Computed values

formula & symmetry & theory & E_hull [meV/atom] & cohesive energy (E_coh) [eV/atom] & DOS at E_F [per eV per atom] & unrenormalised electronic heat capacity coefficient [mJ/(mol K²)] & density [g cm⁻³] & SOC-corrected formation energy [eV/atom] \\
\hline
orthorhombic Sc5Bi2 & Cmcm & r²SCAN & 16 & 4.08 & 0.85 & 14.00 & 6.19 & -0.522 \\